First-principles data

When a rhombohedral InSe(0001)/tetragonal CuInSe$_2$(101) stack is calculated with r2SCAN+rVV10, the work of separation is 0.19 J m-2, the shortest interatomic distance across the interface is 3.43 Å and the interfacial dipole shift is 0.00 eV.
When Rh(001) on Sr2TiO4(001) (K2NiF4 structure) is calculated with r2SCAN+rVV10 (remark: this method failed a lab check: a work of adhesion's change between two substrates), the work of separation is 1.32 J m-2, the work of adhesion (lesser of the work of separation and twice the metal surface energy) is 1.32 J m-2 and the wetting angle θ is 125 deg.
When a B1 MgO(100)/cubic ScNiSb(110) stack is calculated with r2SCAN+rVV10, the work of separation is 0.822 J m-2, the shortest interatomic distance across the interface is 2.25 Å and the interfacial dipole shift is -1.85 eV.
We ran r2SCAN+rVV10 on a NaCl-type LiI(110)/orthorhombic Zn$_2$SnO$_4$(010) [spinel (110)] stack, coincidence cell 2 and found that its work of separation is 1.17 J m-2, its shortest interatomic distance across the interface is 1.87 Å and its interfacial dipole shift is 0.461 eV.
We ran r2SCAN+rVV10 on a monoclinic Sr$_2$B$_2$O$_5$(001)/tetragonal CuGaS$_2$(110) stack, coincidence cell 2 and found that its work of separation is 1.03 J m-2, its shortest interatomic distance across the interface is 1.93 Å and its interfacial dipole shift is -2.54 eV.
When a TaN(10-11) [P-6m2]/tetragonal CuAl$_2$(101) stack is calculated with r2SCAN+rVV10, the work of separation is 3.17 J m-2, the shortest interatomic distance across the interface is 2.55 Å and the work function difference (TaN minus CuAl$_2$) is -0.57 eV.
We ran r2SCAN+rVV10 on a cubic CeO$_2$(111)/rhombohedral MoS$_2$(0001) stack and found that its work of separation is 0.347 J m-2, its shortest interatomic distance across the interface is 2.98 Å and its interfacial dipole shift is -0.0485 eV.
When a D019 Ti$_3$Al(10-10)/monoclinic Ta$_2$O$_5$(100) stack is calculated with r2SCAN+rVV10 (remark: this method failed a lab check: work of separation), the work of separation is 3.23 J m-2.